Computed values

ReAgO₄ [No. 88], gap: HSE06, wavelength: 1550, thickness: 500 / an independent-particle absorption spectrum with spin-orbit coupling (r²SCAN, with HSE06's shift) / calculated height of the onset of absorption above the band gap with spin-orbit coupling 0.13 eV / refractive index at 1550 nm with spin-orbit coupling 2.18 / birefringence at 1550 nm with spin-orbit coupling 0.035
LuWSe2Br3 [P3], gap: HSE06, wavelength: 589, thickness: 500 / an independent-particle absorption spectrum with spin-orbit coupling (r²SCAN, with HSE06's shift) / calculated height of the onset of absorption above the band gap with spin-orbit coupling 0.00 eV / refractive index at 589 nm with spin-orbit coupling 2.92 / birefringence at 589 nm with spin-orbit coupling 0.821